body-centered tetragonal In, at a pressure of 1 GPa by DFT-PBEsol → basal-plane ρ_e-ph at 300 K 6.639 uOhm cm, c-axis electron-phonon resistivity at 300 K 7.188 uOhm cm, electron-phonon coupling parameter 0.847, electronic mean free path at T = 300 K 10.43 nm [measured: In (I4/mmm) at ambient pressure: resistivity = 8.33 μΩ cm (in the basal plane, 298 K), electron–phonon coupling constant = 0.8; In (tetragonal, I4/mmm) at ambient pressure: resistivity = 8 μΩ cm (single crystal, along c, 298 K)]
tetragonal Br4Cl2Cs2Sn (I4/mmm, tetragonal) by DFT-r2SCAN → density 4.061 g/cm³, average nearest-neighbor distance 2.838 Å, unit-cell edge length a 7.629 Å, lattice parameter c 10.89 Å, average Cl nearest-neighbor distance 2.470 Å, average Br nearest-neighbor distance 2.621 Å